When ordered Ge₀.₅Si₀.₅O₂ in Cmmm, orthorhombic is calculated with HSEsol, the computed min. direct gap is 5.180 eV.
We ran SevenNet-l3i5 (machine-learned potential) on Hf₂CS in R3̄m, rhombohedral and found that its lowest q = 0 optical phonon frequency ν_opt (minus sign if imaginary) is 97.57 cm⁻¹.
When ordered Mg₀.₂₅Hg₀.₇₅Se₀.₇₅Te₀.₂₅ in P3m1, trigonal (+3% biaxial strain in (112̄0), no Poisson relaxation) is calculated with DFT (PBEsol), the computed band gap Eg is 0.00 eV.
We ran DFT (r2SCAN) on YCoGa in C2/m and found that its DOS at EF is 0.59 per eV per atom.
When Cu₂MgP₂O₈ in C2, monoclinic is calculated with r2SCAN+U, the average volume of copper atoms by Bader partitioning is 10.3 Å^3, the average volume of magnesium atoms by Bader partitioning is 5.1 Å^3, the average volume of phosphorus atoms by Bader partitioning is 2.7 Å^3 and the average volume of oxygen atoms by Bader partitioning is 13.9 Å^3.
We ran DFT (PBEsol) on a zirconium atom occupying a hafnium lattice site (Zr_Hf) in ordered Hf₀.₅Ti₀.₅Al in P4/mmm, tetragonal (1-in-8 replacement) and found that its energy of substitution is -0.18 eV.
We ran r2SCAN+SOC on conduction electrons in tetragonal SnK₂Cl₆ and found that its thermoelectric power (TEP) at 300 K with doping of 1e+18 per cubic centimetre is -429 μV K⁻¹, its thermoelectric power (TEP) at 300 K with doping of 1e+19 per cubic centimetre is -236 μV K⁻¹ and its thermoelectric power (TEP) at 300 K with doping of 1e+20 per cubic centimetre is -82 μV K⁻¹.
We ran DFT (r2SCAN) on Sc₄CN in P2/m, monoclinic and found that its elastic stiffness C44 is 88.0 GPa, its elastic stiffness C55 is 17.5 GPa, its elastic stiffness C66 is 17.6 GPa, its elastic stiffness C15 is -0.3 GPa, its elastic stiffness C25 is -10.5 GPa and its elastic stiffness C35 is 10.3 GPa.